Computed values

formula & symmetry & system & theory & calculated band gap [eV] & experiment \\
\hline
(001) IrNi surface & I4$_{1}$/amd, No. 141 & 5.6 Å film & PBEsol & 0.00 & - \\
Rb$_{2}$KWO$_{3}$F$_{3}$ & Fmm2, No. 42 & - & HSE06 & 4.94 & - \\
RbEu(NH$_{2}$)$_{3}$ & C2/c, No. 15 & - & r2SCAN & 0.00 & - \\
CaTi$_{2}$O$_{4}$ & Pnma, No. 62 & - & HSE06 & 2.11 & - \\
MgRhIrSi & F$\bar{4}$3m, No. 216 & - & HSE06 & 0.00 & - \\
MgHg$_{3}$Te$_{4}$ & P$\bar{4}$3m, No. 215 & - & evGW0@r2SCAN & 0.70 & - \\
BiGaS$_{3}$ & P2$_{1}$/m, No. 11 & - & HSE06 & 2.13 & - \\
Ag$_{2}$ZnIn & Fm$\bar{3}$m, No. 225 & - & r2SCAN+rVV10 & 0.00 & - \\
La2SiO5 & P21/c & - & r2SCAN & 5.10 & optical gap = 4.94 eV (undoped, indirect-allowed Tauc plot, diffuse reflectance) \\
ScRhH$_{6}$ & R$\bar{3}$m, No. 166 & - & r2SCAN & 0.28 & - \\
MgCdSi$_{2}$Sb$_{3}$P & P1, No. 1 & - & HISS+SOC & 1.46 & - \\
B$_{4}$N$_{2}$PAs & R3m, No. 160 & - & mBEEF & 0.43 & - \\
Cu$_{2}$Ru$_{3}$O$_{8}$ & C2/m, No. 12 & - & r2SCAN & 0.00 & - \\
Cs$_{3}$ZrF$_{7}$ & Cm, No. 8 & - & r2SCAN & 6.38 & - \\
(100) K$_{2}$MgSnTe$_{4}$ surface & I$\bar{4}$2m, No. 121 & 17.1 Å film & PBEsol & 1.12 & - \\
CuMn2O4 & Imma & - & r2SCAN+U & 0.00 & - \\